When IrPtGe2Si2 in R-3m, rhombohedral is calculated with DFT (r2SCAN), the volume of the unit cell (hexagonal axes, 18 atoms) is 298.9 Å³ and the volume per atom is 16.60 Å³.
When CrBO3 in C2/c is calculated with DFT-PBE, the conventional cell volume is 326.0 Å³ and the number of formula units Z is 8.
We ran DFT-PBEsol on Ba2IrO4 in I4/mmm, tetragonal and found that its unit-cell volume is 209.2 Å³ and its number of atoms in the cell is 14.
We ran MACE-MPA-0+D3(BJ) (machine-learned potential) on LuCl3 in Pmmn, orthorhombic and found that its conventional cell volume (Z = 2) is 207.7 Å³.
We ran MACE-MPA-0+D3(BJ) (machine-learned potential) on MgLa2TiO6 in R-3 and found that its unit cell volume (hexagonal axes, Z = 3) is 363.8 Å³.
When SrMgIn4Pd2 in Immm, orthorhombic is calculated with DFT-PBEsol, the volume of the conventional unit cell (16 atoms) is 360.7 Å³.
When Hf2ZrTiN4 in P2/m is calculated with DFT-PBEsol, the cell volume V is 88.50 Å³ and the number of formula units Z is 1.
When BaPtAg2In4 in R-3m, rhombohedral is calculated with DFT (r2SCAN), the cell volume (hexagonal axes, Z = 3) is 591.8 Å³.
We ran PET-OMat-S (machine-learned potential) on Ag7Cu3 in C2/m, monoclinic and found that its unit cell volume (20 atoms) is 320.7 Å³.
When CeHf3N4 in R-3m, rhombohedral is calculated with DFT (r2SCAN), the cell volume (hexagonal axes, Z = 3) is 300.7 Å³.
We ran DFT (r2SCAN) on DyZnTl in P63/mmc, hexagonal and found that its unit cell volume is 136.0 Å³ and its number of atoms in the cell is 6.
We ran DFT (r2SCAN) on NbS in I41md, tetragonal and found that its unit-cell volume is 125.0 Å³, its number of formula units Z is 4 and its volume per atom is 15.62 Å³.
We ran DFT-PBE on Na2ZnS2 in Ibam and found that its volume of the unit cell (Z = 4) is 431.6 Å³.
We ran PET-MAD-S 1.6 (machine-learned potential) on Ta2NbN3 in P-6m2, hexagonal and found that its conventional cell volume (Z = 1) is 64.70 Å³.
When ZrPt3Ge2Si2 in Pm is calculated with SG4, the cell volume (8 atoms) is 134.4 Å³.
We ran r2SCAN+rVV10 on Cs2AgVS4 in Fddd and found that its cell volume V is 1939 Å³, its number of atoms in the cell is 64 and its volume per atom is 30.30 Å³.
We ran r2SCAN+rVV10 on BiSiTe3 in P-31m, trigonal and found that its unit cell volume is 336.6 Å³ and its number of formula units Z is 2.
When YB6 in Pm-3m, cubic is calculated with TPSS, the unit cell volume is 68.46 Å³ and the number of atoms in the cell is 7.
We ran r2SCAN+D3(BJ)-ATM on InSbTe3 in Cmc21, orthorhombic and found that its cell volume is 656.0 Å³ and its number of atoms in the cell is 20.
When FrAgSnCl5F in P1, triclinic is calculated with hybrid DFT (HSE06), the cell volume V is 297.4 Å³ and the number of formula units Z is 1.
When Pd2Te in Pnma, orthorhombic is calculated with DFT (r2SCAN), the conventional cell volume (24 atoms) is 444.0 Å³.
When Cs2LiLuCl6 in Fm-3m, cubic is calculated with r2SCAN+rVV10, the volume of the unit cell is 1094 Å³ and the number of atoms in the cell is 40.
When Fe2CoRu5Ga8 in I4/mmm is calculated with DFT (r2SCAN) (remark: doubtful), the unit cell volume is 420.6 Å³ and the number of formula units Z is 2.
We ran DFT-PBE on AgAu3As4O12 in C2, monoclinic and found that its volume of the conventional unit cell is 857.2 Å³, its number of formula units Z is 2 and its volume per atom is 21.43 Å³.